Computed values

W3Se5S5 (space group P1, No. 1)
functional: a learned potential, harmonic, at constant volume, without any electrons' part, on a structure that the potential relaxed and DFT didn't
MLIP harmonic C_V(298 K): 286 J/(mol K)

ZrO2-HfO2-La2O3 glass (30.5 mol% HfO2 and 13 mol% La2O3, balance ZrO2)
functional: r2SCAN+rVV10
remark: a learned potential made the glass
S_vib at T = 300 K: 2.53 k_B per atom
ZPVE: 63.5 meV per atom

KTl4I5 (space group Immm, No. 71)
functional: r2SCAN+rVV10
phonon entropy S_ph(50 K): 193 J/(mol K)
phonon entropy S_ph(100 K): 345 J/(mol K)
phonon entropy S_ph(200 K): 513 J/(mol K)
phonon entropy S_ph(298 K): 611 J/(mol K)
phonon entropy S_ph(600 K): 785 J/(mol K)
phonon entropy S_ph(1000 K): 912 J/(mol K)

NiAs-type niobium monosulfide (NbS)
functional: PBEsol+DMFT
coefficient of the T-linear term in the electronic heat capacity: 3.588 mJ/(mol K²)